Computed values

- rhombohedral AuSb₃ (R-3m): r²SCAN+rVV10 net magnetisation 0.00 μB per formula unit
- CaYTa2N4 (Pnnm): r²SCAN net magnetisation 0.00 μB per formula unit
- tetragonal LiZn₂InTe₄ (I-42m): HSE06 net magnetisation 0.00 μB per formula unit
- MnFeAs (P4/nmm): LAK net magnetisation 0.00 μB per formula unit
- rhombohedral PdFe₃ (R-3m): PW91 net magnetisation 8.28 μB per formula unit
- K3Tl3MnO8 (R-3m): r²SCAN net magnetisation 0.00 μB per formula unit
- rhombohedral NaOsO₃ (R-3): HSE06 net magnetisation 0.00 μB per formula unit
- monoclinic CuScSe₂ (C2/m): r²SCAN+rVV10 net magnetisation 0.00 μB per formula unit
- BaSrF4 (P4/mmm): r²SCAN net magnetisation 0.00 μB per formula unit
- spinel Yb₂CdS₄: HSE06+D3 (remark: in its own antiferromagnetic order) net magnetisation 0.00 μB per formula unit
- orthorhombic Ca₃AsN (Pnma): r²SCAN net magnetisation 0.00 μB per formula unit
- orthorhombic MnFe₂ (Fmmm): LDA (remark: another spin order may be lower) net magnetisation 4.86 μB per formula unit
- tetragonal YOI (P4/nmm): r²SCAN+rVV10 net magnetisation 0.00 μB per formula unit
- tetragonal Sr₂MnTeO₆ (I4/m): HSE06 (remark: not the ground state) net magnetisation 5.0 μB per formula unit
- hexagonal LaFe₂Ga (P6₃/mmc): PBEsol (remark: doubtful: two programs disagree under PBEsol; another spin order may be lower) net magnetisation 1.97 μB per formula unit
- monoclinic KGeI₃ (Cc): r²SCAN+rVV10 net magnetisation 0.00 μB per formula unit
- orthorhombic Mn₆Fe₄CoGe (Amm2): r²SCAN (remark: another spin order may be lower) net magnetisation 21.15 μB per formula unit
- tetragonal NdHg₆As (P4/nmm): r²SCAN (remark: 4f moments left out) net magnetisation 0.00 μB per formula unit
- tetragonal BaCaRu₂O₆ (P4/mmm): LDA (remark: another spin order may be lower) net magnetisation 1.96 μB per formula unit
- rhombohedral NiGaPb₂O₆ (R3): TM (remark: another spin order may be lower) net magnetisation 2.09 μB per formula unit
- cubic Ba₂BiO (Fd-3m): r²SCAN+rVV10 net magnetisation 0.00 μB per formula unit
- Cs3N2Br9 (Cm): r²SCAN net magnetisation 0.00 μB per formula unit
- RbLa3Se4 (P63/mmc): r²SCAN+rVV10 net magnetisation 0.00 μB per formula unit
- trigonal Ba₂H₃Cl (P-3m1): rev-vdW-DF2 net magnetisation 0.00 μB per formula unit
- orthorhombic PrH₃ (Pmmn): r²SCAN (remark: 4f moments left out) net magnetisation 0.00 μB per formula unit
- monoclinic CsK₂MnCl₆ (P2₁/c): r²SCAN+U+rVV10 net magnetisation 4.0 μB per formula unit
- monoclinic CaReSiO₅ (C2/c): r²SCAN net magnetisation 0.00 μB per formula unit
- NaRhCd3 (P-3m1): r²SCAN+rVV10 net magnetisation 0.00 μB per formula unit
- CaN2 (I4/mmm): r²SCAN net magnetisation 0.00 μB per formula unit
- trigonal MoC₂ (P321): r²SCAN net magnetisation 0.00 μB per formula unit
- tetragonal Ba₂NiGe₂P₅ (P4/nmm): r²SCAN net magnetisation 0.00 μB per formula unit
- triclinic AlSbI₆ (P-1): PBE net magnetisation 0.00 μB per formula unit